Formula; Symmetry; Method; Result; lab value
Ni5 Pt4 Ru1; P4/mmm; r²SCAN; "E_hull 50 meV/atom; E_coh 5.29 eV per atom; density of states at the Fermi energy 0.95 per eV per atom; bare electronic specific heat coefficient γ 22.4 mJ/(mol K²); density ρ 15.17 g/cm³; energy of formation including the spin-orbit interaction -0.055 eV per atom"; -
Y8SnBi5; I-4; r²SCAN+rVV10; "E_hull 41 meV/atom; E_coh 4.60 eV per atom; density of states at the Fermi energy 0.43 per eV per atom; bare electronic specific heat coefficient γ 14.0 mJ/(mol K²); density ρ 7.63 g/cm³; energy of formation including the spin-orbit interaction -0.935 eV per atom"; -
Mg1 Sr8 Zn2; C2/m; r²SCAN; "E_hull 63 meV/atom; E_coh 1.75 eV per atom; density of states at the Fermi energy 0.71 per eV per atom; bare electronic specific heat coefficient γ 18.5 mJ/(mol K²); density ρ 2.98 g/cm³"; -
Cr1 Ni1 Pd3; C2/c; r²SCAN; "E_hull 72 meV/atom; E_coh 4.14 eV per atom; density of states at the Fermi energy 1.01 per eV per atom; bare electronic specific heat coefficient γ 11.95 mJ/(mol K²); density ρ 10.18 g/cm³"; -
Al9 Fe4 Si6 Tb1; P4_2/nmc; r²SCAN; "E_hull 0.0 meV/atom; density of states at the Fermi energy 0.05 per eV per atom; bare electronic specific heat coefficient γ 2.2 mJ/(mol K²); density ρ 4.73 g/cm³"; -
Bi; I4/mmm; r²SCAN+rVV10; "E_hull 79 meV/atom; E_coh 2.47 eV per atom; density of states at the Fermi energy 0.48 per eV per atom; bare electronic specific heat coefficient γ 1.14 mJ/(mol K²); density ρ 10.35 g/cm³; energy of formation including the spin-orbit interaction 0.082 eV per atom"; "Bi (R-3m): cohesive energy = 209.2 kJ/mol (enthalpy of atomisation at 298 K), Sommerfeld coefficient = 0.008 mJ/(mol K²); Bi (rhombohedral, R-3m): density = 9.78 g/cm³ (293 K)"
ordered Ba0.5Ca0.5Ag; P4/mmm; r²SCAN; "E_hull 34 meV/atom; E_coh 2.72 eV per atom; density of states at the Fermi energy 0.68 per eV per atom; bare electronic specific heat coefficient γ 3.22 mJ/(mol K²); density ρ 5.57 g/cm³"; -
Al4 Au3 Ca2 Sn1; P-4m2; r²SCAN; "E_hull 58 meV/atom; E_coh 3.80 eV per atom; density of states at the Fermi energy 0.38 per eV per atom; bare electronic specific heat coefficient γ 9.1 mJ/(mol K²); density ρ 7.15 g/cm³; energy of formation including the spin-orbit interaction -0.619 eV per atom"; -
Y3RhIr2; P4/mmm; r²SCAN; "E_hull 11 meV/atom; E_coh 6.21 eV per atom; density of states at the Fermi energy 0.30 per eV per atom; bare electronic specific heat coefficient γ 4.26 mJ/(mol K²); density ρ 10.46 g/cm³; energy of formation including the spin-orbit interaction -0.852 eV per atom"; -
NbPtGe; Pnma; r²SCAN; "E_hull 0.0 meV/atom; E_coh 5.91 eV per atom; density of states at the Fermi energy 0.53 per eV per atom; bare electronic specific heat coefficient γ 3.75 mJ/(mol K²); density ρ 12.45 g/cm³; energy of formation including the spin-orbit interaction -0.570 eV per atom"; -
Al1 Nb6 Sn1; Amm2; r²SCAN; "E_hull 41 meV/atom; E_coh 5.88 eV per atom; density of states at the Fermi energy 0.52 per eV per atom; bare electronic specific heat coefficient γ 9.84 mJ/(mol K²); density ρ 8.05 g/cm³; energy of formation including the spin-orbit interaction -0.204 eV per atom"; -
Au3 Ge1; Pmm2; r²SCAN; "E_hull 149 meV/atom; E_coh 3.39 eV per atom; density of states at the Fermi energy 0.35 per eV per atom; bare electronic specific heat coefficient γ 3.32 mJ/(mol K²); density ρ 15.52 g/cm³; energy of formation including the spin-orbit interaction 0.152 eV per atom"; -
Ba3 In7 Mg2; R-3m; r²SCAN; "E_hull 60 meV/atom; E_coh 2.68 eV per atom; density of states at the Fermi energy 0.43 per eV per atom; bare electronic specific heat coefficient γ 12.2 mJ/(mol K²); density ρ 5.93 g/cm³"; -
TiNb2B2; P4/mbm; r²SCAN; "E_hull 0.0 meV/atom; E_coh 6.71 eV per atom; density of states at the Fermi energy 0.64 per eV per atom; bare electronic specific heat coefficient γ 7.55 mJ/(mol K²); density ρ 6.90 g/cm³"; -
As4 Ca3 Pt2 Zn2; P-3m1; r²SCAN; "E_hull 30 meV/atom; E_coh 3.89 eV per atom; density of states at the Fermi energy 0.30 per eV per atom; bare electronic specific heat coefficient γ 7.8 mJ/(mol K²); density ρ 6.68 g/cm³; energy of formation including the spin-orbit interaction -0.962 eV per atom"; -
In1 La1 Sn6; P4/mmm; r²SCAN; "E_hull 140 meV/atom; E_coh 3.39 eV per atom; density of states at the Fermi energy 0.42 per eV per atom; bare electronic specific heat coefficient γ 7.92 mJ/(mol K²); density ρ 7.31 g/cm³; energy of formation including the spin-orbit interaction -0.157 eV per atom"; -
Ti4Ta2Nb2Mo; P-1; r²SCAN; "E_hull 43 meV/atom; E_coh 5.91 eV per atom; density of states at the Fermi energy 1.27 per eV per atom; bare electronic specific heat coefficient γ 26.82 mJ/(mol K²); density ρ 8.91 g/cm³; energy of formation including the spin-orbit interaction -0.012 eV per atom"; -
Na3La2PaS6; C2/m; r²SCAN; "E_hull 39 meV/atom; E_coh 4.90 eV per atom; density of states at the Fermi energy 0.50 per eV per atom; bare electronic specific heat coefficient γ 14.2 mJ/(mol K²); density ρ 4.31 g/cm³; energy of formation including the spin-orbit interaction -1.965 eV per atom"; -
α-MoB2; P6/mmm; r²SCAN; "E_hull 178 meV/atom; E_coh 6.28 eV per atom; density of states at the Fermi energy 0.49 per eV per atom; bare electronic specific heat coefficient γ 3.45 mJ/(mol K²); density ρ 7.45 g/cm³"; "cohesive energy = 6.55 eV per atom (hexagonal, atomization energy from thermochemical data at 298 K), density = 7.8 g/cm³ (hexagonal); MoB2 (phase not stated): Sommerfeld coefficient = 3.39 mJ/(mol K²)"
C11b Ti2Pd; -; r²SCAN; "E_hull 0.0 meV/atom; E_coh 4.94 eV per atom; density of states at the Fermi energy 0.58 per eV per atom; bare electronic specific heat coefficient γ 4.08 mJ/(mol K²); density ρ 7.03 g/cm³"; -
Cu1 Ga1 Pd2; P4/mmm; r²SCAN; "E_hull 17 meV/atom; E_coh 4.21 eV per atom; density of states at the Fermi energy 0.18 per eV per atom; bare electronic specific heat coefficient γ 1.72 mJ/(mol K²); density ρ 10.45 g/cm³"; -
Fe2Rh3Zn; P4/mmm; r²SCAN; "E_hull 0.0 meV/atom; E_coh 4.88 eV per atom; density of states at the Fermi energy 0.21 per eV per atom; bare electronic specific heat coefficient γ 3.00 mJ/(mol K²); density ρ 10.05 g/cm³"; -
Au6 Ba12 Mg1; Im-3; r²SCAN; "E_hull 26 meV/atom; E_coh 2.97 eV per atom; density of states at the Fermi energy 0.91 per eV per atom; bare electronic specific heat coefficient γ 40.9 mJ/(mol K²); density ρ 5.76 g/cm³; energy of formation including the spin-orbit interaction -0.513 eV per atom"; -
Hf2Zr7Rh2; C2/m; r²SCAN; "E_hull 116 meV/atom; E_coh 6.00 eV per atom; density of states at the Fermi energy 1.20 per eV per atom; bare electronic specific heat coefficient γ 31.2 mJ/(mol K²); density ρ 8.42 g/cm³; energy of formation including the spin-orbit interaction -0.232 eV per atom"; -
B1 Pt3 Y1; P2_1/m; r²SCAN; "E_hull 85 meV/atom; E_coh 6.39 eV per atom; density of states at the Fermi energy 0.24 per eV per atom; bare electronic specific heat coefficient γ 2.80 mJ/(mol K²); density ρ 14.43 g/cm³; energy of formation including the spin-orbit interaction -0.888 eV per atom"; -
In3 La3 Pd2 Rh1; P-62m; r²SCAN; "E_hull 5 meV/atom; E_coh 4.49 eV per atom; density of states at the Fermi energy 0.69 per eV per atom; bare electronic specific heat coefficient γ 14.58 mJ/(mol K²); density ρ 8.30 g/cm³"; -
Co1 Hf6 Zn2; P-62m; r²SCAN; "E_hull 55 meV/atom; E_coh 5.26 eV per atom; density of states at the Fermi energy 1.08 per eV per atom; bare electronic specific heat coefficient γ 22.95 mJ/(mol K²); density ρ 12.24 g/cm³; energy of formation including the spin-orbit interaction -0.176 eV per atom"; -
ZrRh2Si2; I4/mmm; r²SCAN; "E_hull 0.0 meV/atom; E_coh 6.23 eV per atom; density of states at the Fermi energy 0.35 per eV per atom; bare electronic specific heat coefficient γ 4.15 mJ/(mol K²); density ρ 7.71 g/cm³"; -
Ag1 Au1 Mg3; Pm-3m; r²SCAN; "E_hull 48 meV/atom; E_coh 2.63 eV per atom; density of states at the Fermi energy 0.32 per eV per atom; bare electronic specific heat coefficient γ 3.80 mJ/(mol K²); density ρ 6.61 g/cm³; energy of formation including the spin-orbit interaction -0.353 eV per atom"; -
Mg1 Pt7 Sb2; I4/mmm; r²SCAN; "E_hull 17 meV/atom; E_coh 5.11 eV per atom; density of states at the Fermi energy 0.44 per eV per atom; bare electronic specific heat coefficient γ 10.4 mJ/(mol K²); density ρ 15.33 g/cm³; energy of formation including the spin-orbit interaction -0.413 eV per atom"; -
La5Ru2Ag; I4/mcm; r²SCAN; "E_hull 19 meV/atom; E_coh 4.69 eV per atom; density of states at the Fermi energy 0.77 per eV per atom; bare electronic specific heat coefficient γ 14.48 mJ/(mol K²); density ρ 7.40 g/cm³"; -
Ag1 K2 Pd3; R-3m; r²SCAN; "E_hull 0.0 meV/atom; E_coh 2.90 eV per atom; density of states at the Fermi energy 0.31 per eV per atom; bare electronic specific heat coefficient γ 4.32 mJ/(mol K²); density ρ 6.74 g/cm³"; -